D019 Fe3Ga [P6_3/mmc, no. 194] by r2SCAN → electric field gradient (EFG) Vzz at iron nuclei 2.90 ×10²¹ V/m², EFG asymmetry parameter η at the Fe site 0.13, electric field gradient (EFG) Vzz at gallium nuclei 0.17 ×10²¹ V/m², EFG asymmetry parameter η at the Ga site 0.00, absolute value of eQV_zz/h at the gallium nucleus 0.699 MHz, highest ν_NQR(Ga) 0.349 MHz
MgHfIr4Zn2 [P4/mmm, no. 123] by r2SCAN → electric field gradient (EFG) Vzz at magnesium nuclei 0.17 ×10²¹ V/m², EFG asymmetry parameter η at the Mg site 0.00, absolute value of eQV_zz/h at the magnesium nucleus 0.812 MHz, highest ν_NQR(Mg) 0.244 MHz, EFG asymmetry parameter η at the Hf site 0.00